Calculated properties

Rb3CrNp2S6 (No. 12) was studied in r²SCAN+rVV10, where its cell volume (Z = 2) equals 631.0 Å³.

Within MACE-MPA-0 (machine-learned potential), PtAu (No. 166) is found to have a cell volume (hexagonal axes, 6 atoms) of 100.2 Å³.

Within GGA-PBE, Na2MgCl4 (No. 55) is found to have a cell volume (Z = 2) of 323.3 Å³.

γ-Si3N4 was studied in AM05, where its cell volume (Z = 8) equals 467.4 Å³.